Calculated properties

Ca2 Na1 O1 Sb1 in No. 123 / r2SCAN / energy above the convex hull 36 meV atom⁻¹ / crystal binding energy relative to isolated atoms 3.97 eV/atom / mass per unit volume 3.78 g/cc / formation energy with SOC -1.844 eV/atom
LiMnInCl6 in P42nm / r2SCAN+U / energy above the convex hull 22 meV atom⁻¹ / mass per unit volume 3.13 g/cc
Cl6 Ge2 Hg1 Tl2 in No. 2 / r2SCAN+rVV10 / energy above the convex hull 70 meV atom⁻¹ / crystal binding energy relative to isolated atoms 2.88 eV/atom / mass per unit volume 5.04 g/cc / formation energy with SOC -0.891 eV/atom
Cl6 Ga1 Rh1 in No. 5 / r2SCAN+rVV10 / energy above the convex hull 0.0 meV atom⁻¹ / crystal binding energy relative to isolated atoms 3.26 eV/atom / mass per unit volume 3.58 g/cc
Ba2CuMn2F14 in C2/c / r2SCAN+U / energy above the convex hull 57 meV atom⁻¹ / mass per unit volume 4.38 g/cc
In1 Se2 Y1 in No. 160 / r2SCAN+rVV10 / energy above the convex hull 54 meV atom⁻¹ / crystal binding energy relative to isolated atoms 4.58 eV/atom / mass per unit volume 5.32 g/cc
Cd1 Cu1 O8 Pu2 in No. 65 / r2SCAN / energy above the convex hull 78 meV atom⁻¹ / crystal binding energy relative to isolated atoms 4.92 eV/atom / mass per unit volume 8.48 g/cc / formation energy with SOC -2.148 eV/atom
Ba2 Cl1 O3 Sc1 in No. 129 / r2SCAN / energy above the convex hull 0.0 meV atom⁻¹ / crystal binding energy relative to isolated atoms 5.87 eV/atom / mass per unit volume 5.10 g/cc
Br6 Cs1 Na1 Np1 in No. 163 / r2SCAN+rVV10 / energy above the convex hull 47 meV atom⁻¹ / crystal binding energy relative to isolated atoms 3.52 eV/atom / mass per unit volume 3.92 g/cc / formation energy with SOC -1.772 eV/atom
CrVCl4 in C2/c / r2SCAN+U / energy above the convex hull 7 meV atom⁻¹ / mass per unit volume 2.93 g/cc
F2 Hg1 O2 Pb2 in No. 12 / r2SCAN / energy above the convex hull 0.0 meV atom⁻¹ / crystal binding energy relative to isolated atoms 3.51 eV/atom / mass per unit volume 8.78 g/cc / formation energy with SOC -1.492 eV/atom
H2 Na2 Se1 in No. 15 / r2SCAN / energy above the convex hull 33 meV atom⁻¹ / crystal binding energy relative to isolated atoms 2.60 eV/atom / mass per unit volume 2.57 g/cc
Cl5 Cs2 Cu1 Pb1 in No. 36 / r2SCAN+rVV10 / energy above the convex hull 39 meV atom⁻¹ / crystal binding energy relative to isolated atoms 3.36 eV/atom / mass per unit volume 4.31 g/cc / formation energy with SOC -1.622 eV/atom
Ge1 Hg2 S1 in No. 160 / r2SCAN+rVV10 / energy above the convex hull 71 meV atom⁻¹ / crystal binding energy relative to isolated atoms 2.23 eV/atom / mass per unit volume 8.27 g/cc / formation energy with SOC -0.050 eV/atom
Mg1 O9 V4 in No. 85 / r2SCAN+U / energy above the convex hull 57 meV atom⁻¹ / mass per unit volume 3.84 g/cc
Bi1 O1 P1 Sr4 in No. 107 / r2SCAN+rVV10 / energy above the convex hull 3 meV atom⁻¹ / crystal binding energy relative to isolated atoms 4.16 eV/atom / mass per unit volume 4.96 g/cc / formation energy with SOC -1.762 eV/atom